Simulation summary

Crystal	Symmetry	Theory	Result
AuInSb<sub>2</sub>	P4mm	r2SCAN	cell volume V (Z = 1) 97.16 Å³
MgHgGe<sub>2</sub>P<sub>4</sub>	I-4	r2SCAN	cell volume V 354.3 Å³; number of formula units Z 2